Compound  Symmetry  System  Functional  Result
NpBi (neptunium bismuthide)  #225  -  r2SCAN+rVV10  real part of the dielectric function at 633 nm 8.9; ε_2 at 633 nm 11
Al3GaMg2O8  #8  -  EV93  average electronic part of the relative permittivity 3.140; orientationally averaged refractive index in the long-wavelength limit 1.772
Cs2O2 (cesium peroxide)  #71  C_O defect, in the growth that favours it most  r2SCAN+rVV10 with HSE06 band edges  formation energy (E_F = E_g/2) 4.33 eV
BaS4SiTl2  #14  (100) facet  r2SCAN+rVV10  surface semi-local DFT ionization potential (IP) 5.27 eV; surface EA (semi-local DFT) 2.61 eV
Al2Au10Ca  #69  -  DFT (r2SCAN)  minimum gold–aluminum bond distance d_min 2.65 Å; nearest-neighbour Au–Au distance 2.79 Å; minimum calcium–gold bond distance d_min 3.01 Å
Ag2AuMnS4  #121  -  r2SCAN+rVV10  DOS within ~0.2 eV of E_F 0.479 states/eV per atom; degree of spin polarisation around E_F 51.28 %; maximum local spin moment 3.005 μB
GeKPo3  #2  -  r2SCAN+rVV10  energy above hull (E_hull) 57 meV atom⁻¹; energy of cohesion 2.79 eV/atom; ρ_calc 6.53 g/cc; DFT+SOC formation energy -0.278 eV/atom
Ca3In7Pd4  #12  -  DFT (r2SCAN)  density of states at the Fermi level 0.36 per eV per atom
Cs2Na2Mg4SbAs3  I4mm  -1.2% biaxial strain in the (001) plane  hybrid DFT (HSE06)  calculated band gap 1.47 eV
Ba2SiP4  Pnma  -  r2SCAN+rVV10 shifted to the HSE06 gap  calculated E_onset − E_g 0.23 eV; direct absorption edge (α = 10 μm⁻¹) 2.28 eV; α_direct at λ = 589 nm 4.1 per μm; ideal PCE at 0.5 μm absorber thickness (direct transitions only) 20.3 %
Fe8Pt  #139  -  DFT (r2SCAN)  rigidity modulus 72 GPa; E-modulus 192 GPa
Mg4FeRh5  P4/mmm  -  DFT (PBEsol)  mean atomic volume 14.3 Å³/atom